Simulation summary

NaTlS [P3m1] / r2SCAN meta-GGA / cell volume 82.11 Å³ / number of formula units Z 1 / volume per atom 27.37 Å³
BaTiO3 (barium metatitanate) [P21/m] / HSE06 hybrid DFT / cell volume 192.4 Å³ / number of atoms in the cell 10
wurtzite CdS [P63mc] / r2SCAN meta-GGA / cell volume 101.6 Å³ / number of formula units Z 2 / volume per atom 25.40 Å³
Ti4PAsBiSb [P2/m] / MACE-MPA-0 (machine-learned potential) / cell volume (8 atoms) 152.4 Å³ / volume per atom 19.06 Å³
MgAl2Si2 [P-3m1] / PET-OMAD-S (machine-learned potential) / cell volume (Z = 1) 94.08 Å³
Pt12Cu8Be [C2/m] / r2SCAN meta-GGA / cell volume (42 atoms) 577.5 Å³ / volume per atom 13.75 Å³
SrNiSiGe2 [Fmm2] / r2SCAN meta-GGA / cell volume 366.7 Å³ / number of atoms in the cell 20
IrCu3 [P63/mcm] / r2SCAN meta-GGA / cell volume 296.6 Å³ / number of atoms in the cell 24 / volume per atom 12.36 Å³
LaNiIn6 [P4/mmm] / r2SCAN meta-GGA / cell volume 194.2 Å³ / number of formula units Z 1
NiAs-type magnesium selenide / PET-OMAD-S+D3(BJ) (machine-learned potential) / cell volume 77.90 Å³ / number of atoms in the cell 4 / volume per atom 19.48 Å³
rock-salt ZrN [Fm-3m] / DFT (PBE) / cell volume (8 atoms) 97.09 Å³
Ti5TaRu6 [Cmmm] / PET-OMat-S (machine-learned potential) / cell volume (24 atoms) 356.8 Å³
ZrTaN3 [Pba2] / r2SCAN meta-GGA / cell volume 984.0 Å³ / number of atoms in the cell 80
Ag2BC2 [I4/mmm] / DFT (PBEsol) / cell volume 122.0 Å³ / number of atoms in the cell 10 / volume per atom 12.20 Å³
PbGeTeS [Pc] / DFT (PBE) / cell volume 449.4 Å³ / number of formula units Z 4
CaGa2Se4 (calcium selenogallate) [P-42m] / DFT-LDA / cell volume 191.9 Å³ / number of atoms in the cell 7
Au2MgSiS4 [Pmn21] / r2SCAN meta-GGA / cell volume 350.6 Å³ / number of formula units Z 2 / volume per atom 21.91 Å³
CuBe2GaS4 [I-42m] / r2SCAN meta-GGA / cell volume (Z = 2) 262.9 Å³ / volume per atom 16.43 Å³
CuCoPtNi [Pmmm] / DFT (PBE) / cell volume (Z = 1) 50.23 Å³
Zr2Mo2Si [P4/nmm] / r2SCAN meta-GGA / cell volume (Z = 2) 177.4 Å³
TiTaC2 [P4/mmm] / r2SCAN meta-GGA / cell volume 42.78 Å³ / number of atoms in the cell 4
Na4SrP2 [R-3m] / r2SCAN meta-GGA / cell volume (hexagonal axes, Z = 3) 499.0 Å³
FeNi7 [C2/m] / DFT (PBEsol) / cell volume (16 atoms) 167.8 Å³ / volume per atom 10.49 Å³
CsKBi3 [Fmmm] / PET-MAD-S 1.6 (machine-learned potential) (remark: doubtful: it relaxed to a cell whose proportions differ from the given one's by over 8%) / cell volume 1926 Å³ / number of atoms in the cell 40